DFT results

intermetallic Sr4Bi11 (P-1)
functional: r2SCAN+rVV10
computed SOC-corrected band gap: 0.00 eV

RbTi2Cl6 (rubidium titanium chloride) (C2/m)
functional: r2SCAN+U+rVV10
⟨μ_spin(Ti)⟩ including induced moments: 1.5 Bohr magnetons

intermetallic Ba2ScPt4Sn3 (P-4m2)
functional: r2SCAN meta-GGA
interband part of Im ε(ω) at a photon energy of 0.5 eV: 59
interband part of Im ε(ω) at a photon energy of 0.75 eV: 44
interband part of Im ε(ω) at a photon energy of 1 eV: 28
interband part of Im ε(ω) at a photon energy of 1.25 eV: 22
interband part of Im ε(ω) at a photon energy of 1.5 eV: 20
interband part of Im ε(ω) at a photon energy of 2 eV: 9.6

amorphous In2O3, Na at an interstitial site, average over sites, Fermi level at the valence band maximum, chemical potential of Na set to bcc metal
functional: r2SCAN meta-GGA
remark: the same calculation in HSE06 failed its lab check; a learned potential made the glass
E_f (q = +1): -2.51 eV

C5FeO5 (C2/c), pressurized to 3 GPa
functional: rVV10
remark: doubtful
directional harmonic mean hole mass ⟨1/mh*⟩⁻¹: 5.161 mₑ

Ba2Ni2Rh (R-3m)
functional: r2SCAN+rVV10
volume-normalised absorption cross-section of a small spherical particle in water over 400–700 nm: 21 μm²/μm³
volume-normalised absorption cross-section of a small spherical particle in water over 700–1350 nm: 6.1 μm²/μm³

intermetallic Zr2TiZn6 (P6/mmm)
functional: r2SCAN meta-GGA
PDOS(EF) of zirconium 4d orbitals per eV per atom of Zr: 1.60
PDOS(EF) of titanium 3d orbitals per eV per atom of Ti: 1.47
PDOS(EF) of zinc 3d orbitals per eV per atom of Zn: 0.022

amorphous Si79Mg21 oxynitride with 16% N
functional: r2SCAN+rVV10
remark: a learned potential made the glass
electronic dielectric constant: 2.56
relative permittivity εr (static): 5.53

intermetallic BaIrZnIn (R3m)
functional: HSE06 hybrid DFT
computed energy band gap: 0.0 eV

intermetallic SrMgIn (Pnma)
functional: r2SCAN meta-GGA
C44: 32.1 GPa
C55: 15.0 GPa
C66: 19.8 GPa

Lu9ZnGa2 (Cmmm)
functional: DFT (PBEsol)
θD^el: 218.3 K

ZrPt3/InAlP2(001) metal-semiconductor junction
functional: r2SCAN with HSE06 band edges
remark: this method failed its lab check
electron injection barrier: 1.04 eV
hole injection barrier: 1.20 eV

CaZnSi (calcium zinc silicide) (Pnma)
functional: r2SCAN meta-GGA
atomic volume: 20 Å³ per atom

BaSrNi2As4 (barium strontium nickel arsenide) (Amm2)
functional: r2SCAN meta-GGA
C11: 130 GPa
C12: 55.7 GPa
C13: 48.4 GPa
C22: 114 GPa
C23: 46.2 GPa
C33: 137 GPa

TiRuO4 (titanium ruthenium oxide) (P2/c)
functional: r2SCAN meta-GGA
mass per unit volume: 5.67 g/cc
crystal binding energy relative to isolated atoms: 5.89 eV/atom

InAl3P2Sb2 (P3m1)
functional: DFT (PBEsol)
lowest optical-branch frequency at the BZ center (negative for an imaginary mode): 39.79 cm^-1